Mg$_{3}$GeTa$_{6}$O$_{20}$ [Cmm2]; HSE06; total spin moment per formula unit: 0.00 μB
AlMo$_{2}$N$_{5}$ [P-1]; r²SCAN; total spin moment per formula unit: 0.00 μB
NaNi$_{5}$As$_{3}$ [Cmcm]; r²SCAN; total spin moment per formula unit: 0.00 μB
CaLaMg2 [P4/mmm]; r²SCAN (remark: the magnetic order is undecided); total spin moment per formula unit: 0.4 μB
LiCe$_{2}$CuO$_{2}$Se$_{2}$ [P-4m2]; r²SCAN; total spin moment per formula unit: 0.00 μB
MgSc$_{2}$HfTe$_{6}$ [P-31c]; r²SCAN+rVV10; total spin moment per formula unit: 0.00 μB
AcAlGe [I4$_{1}$md]; r²SCAN; total spin moment per formula unit: 0.00 μB
Ni2Co4PdPt [Pm]; r²SCAN (remark: another spin order may be lower); total spin moment per formula unit: 9.29 μB